Calculated properties

At the r²SCAN with HSE06 band edges level, a fluorine atom occupying an oxygen lattice site (FO) in smithsonite (ZnCO₃) in R3̄c, No. 167 (under the most favorable growth conditions for the defect) shows an E_form (E_F at midgap) of 1.86 eV.
According to r²SCAN+rVV10, AgMo₇Se₁₆ in Cm, No. 8 has a magnetization M of 0.0 μB/atom.
At the r²SCAN+rVV10 level, Pm3̄m YAg(100) on top of P4̄m2 AlGaAs₂(001) [zincblende (100)] (remark: this method failed a lab check: work of separation) shows an interface separation energy of 2.33 J/m2.
At the HSE06 hybrid DFT level, AlW(PO₄)₃ in R3̄, No. 148 shows a calculated direct band gap of 3.79 eV.
According to r2SCAN meta-GGA, PtGaO2 in R-3m has a V_zz(Ga) of 2.38 ×10²¹ V/m², a Ga quadrupolar asymmetry parameter η_Q of 0.00, a modulus of the gallium nuclear quadrupole coupling e²Qq/h of 9.85 MHz, a frequency of the uppermost Ga NQR line of 4.93 MHz, a V_zz(O) of 5.92 ×10²¹ V/m² and an O quadrupolar asymmetry parameter η_Q of 0.00.
At the DFT (PBEsol) level, W₂CrMn in Fm3̄m, No. 225 shows a density of electronic states g(E) within roughly 0.2 eV on either side of the Fermi level of 0.841 states/eV per atom, an average Fermi velocity of 3.247 10⁵ m/s, an isotropic shear modulus μ (Hill approximation) of 128.0 GPa, an E_VRH of 337.5 GPa, a C11 of 494.1 GPa and a C12 of 217.0 GPa.
At the HSE06+D3 level, Al₂SeSBr₂ in P1̄, No. 2 shows a lowest zone-centre optic mode frequency (negative when imaginary) of 37.83 1/cm.
At the r2SCAN meta-GGA level, Ca₂CuP in Amm2, No. 38 shows a V_zz(Cu) of 8.80 ×10²¹ V/m², a Cu quadrupolar asymmetry parameter η_Q of 0.06, a modulus of the copper nuclear quadrupole coupling e²Qq/h of 46.8 MHz, a frequency of the uppermost Cu NQR line of 23.4 MHz, a V_zz(P) of -2.72 ×10²¹ V/m² and a P quadrupolar asymmetry parameter η_Q of 0.20.
At the PBE0 level, Ba₂La₂O₅ in P2₁/c, No. 14 (-0.75% (001) biaxial strain) (remark: doubtful: the step to a band edge, which was taken from another method's bands, may not hold here) shows a calculated band gap of 6.0 eV.
According to r2SCAN meta-GGA, SmMg₂H₇ in P4₁2₁2, No. 92 (at a temperature of 300 K) has a lattice thermal conductivity of 2.1 W/m·K, an isotopically pure κ_ph of 2.2 W/m·K, a lattice thermal conductivity of a polycrystal with 100 nm grains of 1.8 W/m·K, a lattice thermal diffusivity (D_lat) of 1.0 mm²/s, a ρc_v of 2.04 MJ/(m³ K) and an anharmonic phonon linewidth as a percentage of phonon frequency (weighted by heat capacity) of 4.8.
At the r2SCAN meta-GGA level, the (100) surface of Ni4Cu3Al in I4/mmm (7.2 Å film) shows an average nearest-neighbour interatomic distance of 2.421 Å, a separation of the film's two opposite outermost atomic planes of 5.546 Å and a shortest interatomic contact of 2.390 Å.
At the r²SCAN + SOC level, electrons in WMo₂Se₂S₄ in P3m1, No. 156 (remark: The undoped crystal's own electrons and holes change the coefficient by 10 μV/K or more up to 10¹⁹ per cm³ at 900 K, and the second set's often at heavier doping and lower temperature too. Those values hang on the gap, and on giving electrons and holes the same relaxation time. r2SCAN usually makes a gap too narrow. HSE06 gives these bands a gap of 1.08 eV) shows a Seebeck coefficient S at T = 900 K and doping concentration 1e+18 cm⁻³ of -309 uV/K, a Seebeck coefficient S at T = 900 K and doping concentration 1e+19 cm⁻³ of -411 uV/K, a Seebeck coefficient S at T = 900 K and doping concentration 1e+20 cm⁻³ of -230 uV/K and a Seebeck coefficient S at T = 900 K and doping concentration 1e+21 cm⁻³ of -106 uV/K.
At the r2SCAN meta-GGA level, the largely disordered Ni₃Hf/HfO₂ interface, with 4.5 O/nm² at the interface (remark: a learned potential made the glass; this method failed its lab check) shows an effective work function (EWF) of 4.032 eV.
At the r2SCAN meta-GGA level, Zr4Co3Ir in Pmmm shows a mean atoms-in-molecules (AIM) basin volume for Zr of 14.0 Å³, a mean atoms-in-molecules (AIM) basin volume for Co of 18.3 Å³ and a mean atoms-in-molecules (AIM) basin volume for Ir of 24.5 Å³.
At the r2SCAN meta-GGA level, FeCo₆Cu (111) in Fm3̄m, No. 225 shows a surface energy σ of 2.2 J/m2.
According to r²SCAN with HSE06 band edges, a scandium atom occupying a hafnium lattice site (ScHf) in RbHfF₅ in Cmce, No. 64 has a number of unpaired spins in charge state +1 of 0.00, a number of unpaired spins in charge state 0 of 1 and a number of unpaired spins in charge state -1 of 0.00.